Compound  Symmetry  System  Theory  Remark  Result
Ni10YSr  Pmmm, No. 47  -  r2SCAN  -  mean Bader basin volume (Sr) 16.0 Å³; mean Bader basin volume (Y) 14.0 Å³; mean Bader basin volume (Ni) 13.4 Å³
NbFeO2F4  Cmmm, No. 65  -  r2SCAN+U+rVV10  -  net moment 0.00 μB/atom
Ga4Zn6Sr  P-6m2, No. 187  -  r2SCAN  -  unscreened plasma energy of free electrons 5.19 eV; least unscreened plasma energy over polarisations 4.98 eV; lowest plasmon 12.75 eV; plasmonic quality −ε1/ε2 at 633 nm 0.61; sunlight absorbed by an opaque piece 24 %; daylight through a 10 nm film 11 %
Ir4Si3As(1 0 0) slab  Cmc2_1, No. 36  -  r2SCAN  -  work function 5.06 eV
Sn2K2Si2O7  P-3m1, No. 164  -  r2SCAN  -  rms displacement at 298 K (O, c) 0.104 Å; rms displacement at 298 K (O, perpendicular to c) 0.104 Å
InAsP (P content 50%)/In0.0625Al0.3125Ga0.625As heterojunction, (001) orientation, at the in-plane lattice constant of InP  -  -  HSE06 + SOC  -  electron barrier from the first layer into the second 0.385 eV; hole barrier from the first layer into the second -0.112 eV; theoretical first layer's gap 0.834 eV; theoretical second layer's gap 1.11 eV
Ca2GeSiN4  I-4, No. 82  -  r2SCAN  -  theoretical least direct gap 4.31 eV
AlB2-type ScB2  P6/mmm, No. 191  -  r2SCAN  -  absorption of a small sphere in water (400 to 700 nm) 13 μm²/μm³; absorption of a small sphere in water (700 to 1350 nm) 15 μm²/μm³
AuPd4Nb5  P4/mmm, No. 123  -  r2SCAN  -  permittivity at 633 nm (ε1) -15; permittivity at 633 nm (ε2) 21
Ti4Sr3BaO12  I4mm, No. 107  vacant titanium site (Va_Ti), growth conditions most conducive to defect formation  r2SCAN with HSE06 band edges  further charges may be stable; By its imaginary polar vibration the perfect crystal would distort at 0 K, and these numbers are for the undistorted form  formation energy with Fermi level in mid gap 2.65 eV
CsNiP3O9  R3  -  r2SCAN+U  -  quadrupole coupling size (Ni) 0.891 MHz; highest NQR line (Ni) 0.446 MHz; field gradient Vzz (P) -8.49 ×10²¹ V/m²; field gradient's asymmetry (P) 0.36
Ba2SiSe2S2  P2_1/m, No. 11  -  r2SCAN+rVV10  -  bulk over shear modulus 1.82; longitudinal sound speed 3.71 km/s; transverse sound speed 2.09 km/s; mean sound speed 2.33 km/s; Debye temperature 227 K; minimum lattice thermal conductivity 0.47 W/(m K)
C7H7MnN7O  Cc, No. 9  -  r2SCAN+rVV10  -  energy above hull 319 meV/atom; cohesive energy 4.82 eV/atom; density 1.80 g/cm³
cubic La2O3(1 1 1) slab  Ia-3, No. 206  terminated by 3 O over 3 O and 3 O, from the bulk band edges  r2SCAN  -  surface ionization energy 5.26 eV
Sr2PtZrO6  Fm-3m  -  r2SCAN  -  energy of formation -2.67 eV/atom
OsTbB2(2 1 0) slab  Pnma, No. 62  -  r2SCAN  -  surface energy 2.02 J/m2
PdNiLaSb2  P4/nmm, No. 129  -  r2SCAN  -  mean interband ε2 from 800 to 2500 nm 31
BAs(001) covered by Cd  -  -  r2SCAN  -  interface energy 0.244 J/m²
CaY8PtTe8  R-3  -  r2SCAN+rVV10  -  volume 29.2 Å³/atom
Sn2Pt3Mg2  P-4m2, No. 115  -  r2SCAN  -  volume 18.6 Å³/atom
SnCo2Ti2  R-3m, No. 166  -  r2SCAN  -  absorption of a small sphere in water (400 to 700 nm) 11 μm²/μm³; absorption of a small sphere in water (700 to 1350 nm) 3.5 μm²/μm³
hexagonal Ru(0001)/cubic CoSi2(111)  -  -  r2SCAN+rVV10  -  work of separation 4.42 J/m²; shortest distance across 2.27 Å; contact potential -0.162 eV
Ga3V4Zr2N3  C2/c, No. 15  -  r2SCAN  -  resistivity times mean free path along worst axis 86.9 ×10⁻¹⁶ Ω m²
Nb4TaZr  C2/m, No. 12  -  r2SCAN  -  nearest neighbours (Nb–Nb) 2.74 Å; nearest neighbours (Ta–Nb) 2.90 Å; nearest neighbours (Zr–Nb) 2.97 Å